Calculated properties

(010) wolframite-type scandium orthoniobate surface by r2SCAN+rVV10 => surface semilocal electron affinity 3.36 eV, surface semilocal ionisation energy 7.36 eV
Cr3Si-type Nb₃Pt, -3% biaxial strain in the (110) plane by HSE => calculated band gap 0.00 eV; vs measured: unstrained Nb3Pt (A15, Pm-3n): band gap 0 eV (a metal, no gap)
RbGeI₃(100)/Sb₂S₃(100) by r2SCAN+rVV10 with HSE06 band edges => valence offset (film less substrate) 1.31 eV, conduction offset (film less substrate) -0.12 eV
Ag₂CuP₄O₁₂ (C2/c, monoclinic) by HSE => electronic permittivity 2.79, refractive index 1.67, birefringence 0.021, reflectance below the gap 0.063, electronic polarisability 21.7 Å³ per formula unit